1. Hf-Ti-Zn-Ga compound HfTiZnGa (space group I-4m2, no. 119): r²SCAN (remark: metallic, and in good metals electrons carry most of the heat) κe (Wiedemann–Franz, 300 K) 22 W/m-K, bulk/shear modulus ratio 1.90, longitudinal wave velocity 4.74 km/s, transverse sound velocity 2.63 km/s, vm 2.93 km/s, Debye temperature (ΘD) 342 K, glass limit of κ_lat 0.85 W/m-K
2. scandium nickel carbide (ScNiC2) (space group P4/nmm, no. 129): r²SCAN (remark: metallic, and in good metals electrons carry most of the heat) κe (Wiedemann–Franz, 300 K) 23 W/m-K, bulk/shear modulus ratio 1.97, longitudinal wave velocity 7.96 km/s, transverse sound velocity 4.38 km/s, vm 4.88 km/s, Debye temperature (ΘD) 671 K, glass limit of κ_lat 2.0 W/m-K
3. Ti-Au-Zn compound TiAuZn2 (space group F-43m, no. 216): r²SCAN (remark: metallic, and in good metals electrons carry most of the heat) κe (Wiedemann–Franz, 300 K) 19 W/m-K, bulk/shear modulus ratio 5.33, longitudinal wave velocity 4.09 km/s, transverse sound velocity 1.58 km/s, vm 1.80 km/s, Debye temperature (ΘD) 215 K, glass limit of κ_lat 0.65 W/m-K
4. magnesium platinum arsenide (MgPt5As) (space group P4/mmm, no. 123): r²SCAN (remark: metallic, and in good metals electrons carry most of the heat) κe (Wiedemann–Franz, 300 K) 48 W/m-K, bulk/shear modulus ratio 2.59, longitudinal wave velocity 4.37 km/s, transverse sound velocity 2.20 km/s, vm 2.47 km/s, Debye temperature (ΘD) 293 K, glass limit of κ_lat 0.77 W/m-K
5. Sc6SiSe5 (space group C2/m, no. 12): r²SCAN (remark: metallic, and in good metals electrons carry most of the heat) κe (Wiedemann–Franz, 300 K) 25 W/m-K, bulk/shear modulus ratio 1.63, longitudinal wave velocity 5.68 km/s, transverse sound velocity 3.30 km/s, vm 3.67 km/s, Debye temperature (ΘD) 399 K, glass limit of κ_lat 0.91 W/m-K
6. Nb3W (space group Fm-3m): r²SCAN (remark: metallic, and in good metals electrons carry most of the heat) κe (Wiedemann–Franz, 300 K) 66 W/m-K, bulk/shear modulus ratio 5.59, longitudinal wave velocity 4.82 km/s, transverse sound velocity 1.83 km/s, vm 2.08 km/s, Debye temperature (ΘD) 239 K, glass limit of κ_lat 0.70 W/m-K
7. Mg-Ti-Rh compound MgTi2Rh3 (space group P4/mmm, no. 123): r²SCAN (remark: metallic, and in good metals electrons carry most of the heat) κe (Wiedemann–Franz, 300 K) 14 W/m-K, bulk/shear modulus ratio 2.44, longitudinal wave velocity 5.56 km/s, transverse sound velocity 2.86 km/s, vm 3.20 km/s, Debye temperature (ΘD) 388 K, glass limit of κ_lat 1.0 W/m-K
8. Ca-La-Y-Ag compound CaLaYAg (space group P4mm, no. 99): r²SCAN (remark: metallic, and in good metals electrons carry most of the heat) electronic thermal conductivity at 300 K from the Wiedemann–Franz law (PBEsol) 8.2 W/m-K, bulk/shear modulus ratio 1.79, longitudinal wave velocity 3.37 km/s, transverse sound velocity 1.91 km/s, vm 2.13 km/s, Debye temperature (ΘD) 200 K, glass limit of κ_lat 0.40 W/m-K